DFT results

Q: What does MACE-MPA-0 (machine-learned potential) give for PtCoNi6 (P4/mmm)?
A: The volume of the conventional unit cell is 92.92 Å³, the number of formula units Z is 1 and the volume per atom is 11.62 Å³.

Task: estimate the DFT-HSE06 result for LiRbKSb (No. 216).
Answer: unit cell volume 597.8 Å³ and number of atoms in the cell 16

Task: estimate the DFT-HSE06 result for Ga2GeO5 (No. 58).
Answer: unit cell volume 394.2 Å³ and number of formula units Z 4

Task: estimate the r2SCAN+D4 result for LaBiO2Te (No. 107).
Answer: unit cell volume 210.8 Å³ and number of atoms in the cell 10

Q: What does DFT-r2SCAN give for Ru3IrHgSb9Te3 (R3)?
A: The unit cell volume (hexagonal axes) is 1233 Å³ and the number of atoms in the cell is 51.

Task: estimate the r2SCAN+U result for CsFeTiO4 (R-3m).
Answer: conventional cell volume (hexagonal axes) 908.9 Å³ and number of atoms in the cell 42

Q: What does DFT-PBE give for PbSe (No. 160)?
A: The cell volume (hexagonal axes) is 661.0 Å³ and the number of atoms in the cell is 18.

Q: What does DFT (LDA) give for KAsSe2 (Cc)?
A: The conventional cell volume is 892.2 Å³ and the number of atoms in the cell is 32.

Task: estimate the DFT-r2SCAN result for HfNb3Ru2N6 (No. 156).
Answer: volume of the unit cell (Z = 1) 130.8 Å³

Q: What does DFT-r2SCAN give for TiMo3CN3 (No. 221)?
A: The cell volume V is 80.05 Å³, the number of atoms in the cell is 8 and the volume per atom is 10.01 Å³.

Task: estimate the DFT-r2SCAN result for CdP2 (I4122).
Answer: cell volume (12 atoms) 269.2 Å³

Task: estimate the r2SCAN+rVV10 result for Sr11O9 (No. 166).
Answer: cell volume V (hexagonal axes) 1185 Å³ and number of atoms in the cell 60

Task: estimate the r2SCAN+rVV10 result for LiCaBN2 (No. 129).
Answer: unit cell volume 123.7 Å³, number of atoms in the cell 10 and volume per atom 12.37 Å³

Q: What does DFT-r2SCAN give for MgCu2SbS4 (No. 121)?
A: The unit cell volume is 340.7 Å³ and the number of atoms in the cell is 16.

Q: What does PET-OMAD-S+D3(BJ) (machine-learned potential) give for wurtz-stannite Ag2CdSiS4?
A: The unit cell volume (Z = 2) is 332.5 Å³.

Q: What does SevenNet-0+D3(BJ) (machine-learned potential) give for wolframite-type GaTaO4 (P2/c)?
A: The unit cell volume (Z = 2) is 129.1 Å³ and the volume per atom is 10.76 Å³.

Q: What does DFT (LDA) give for Co2ZrGe2 (No. 139)?
A: The cell volume (10 atoms) is 137.3 Å³.

Q: What does DFT-PBEsol give for delafossite AgInO2 (No. 166)?
A: The volume of the unit cell (hexagonal axes, 12 atoms) is 175.6 Å³ and the volume per atom is 14.63 Å³.

Task: estimate the PET-MAD-S 1.6 (machine-learned potential) result for In2O3 (Fdd2).
Answer: cell volume 488.5 Å³ and number of atoms in the cell 40

Q: What does DFT-PBEsol give for InAl2Ga2Sb3As2 (Cm)?
A: The unit cell volume (20 atoms) is 546.4 Å³.

Q: What does DFT-r2SCAN give for NaLi2AuO2 (Pnnm)?
A: The volume of the conventional unit cell is 146.6 Å³ and the number of formula units Z is 2.

Task: estimate the DFT-PBEsol result for LiBiO3 (No. 12).
Answer: unit cell volume (Z = 4) 272.4 Å³ and volume per atom 13.62 Å³

Q: What does PET-MAD-S 1.6 (machine-learned potential) give for CdCaAsCl (No. 187)?
A: The volume of the unit cell (4 atoms) is 114.1 Å³.

Task: estimate the PET-OMat-S (machine-learned potential) result for Ti2MoNi (No. 65).
Answer: unit cell volume (8 atoms) 118.0 Å³